RbLiZn2O3 (space group P4_2/mnm)
functional: r2SCAN with the gap of HSE06, with independent particles
532 nm k value of the film: 0.00
index of refraction of the film at 532 nm: 1.87